DFT results

When BiHf5N4 (C2/m) is calculated with r2SCAN meta-GGA, the cell volume is 318.7 Å³ and the number of formula units Z is 2.